GGA-PBEsol run on Pd3AgTa6 (Amm2), lattice parameters set to Ta6AgAu3 values finished: min. optical phonon freq. at Γ (imag. as negative) = 51.72 cm⁻¹
HSE run on CdHg2S3 (Cc), mercury vacancy, on the 4a site, fractional coordinates 0, 0.25, 0.5 (remark: further charges may be stable) finished: trap level Et − Ev (+4/+2) = 0.38 eV, trap depth Ec − Et (+4/+2) = 0.57 eV, trap level Et − Ev (+2/0) = 0.51 eV, trap depth Ec − Et (+2/0) = 0.44 eV, trap level Et − Ev (0/-2) = 0.77 eV, trap depth Ec − Et (0/-2) = 0.19 eV